Formula, Theory, Work of separation [J/m2], Shortest film–substrate distance [Å], Work function of the film minus that of the substrate [eV]
rhombohedral Zr3O(10-11) deposited on orthorhombic Nb2C(011), r2SCAN+rVV10, 3.38, 2.17, -0.73